Calculated properties

* Cu₂Ba₃Cs₂Sb₂S₁₀ (space group C2/m), fluorine on the sulfur site, site 8j at 0.17 0.26 0.23: r²SCAN+rVV10 with HSE06 band edges photoluminescence linewidth at room temperature for recombination of a valence-band hole with the defect in charge state -2 0.45 eV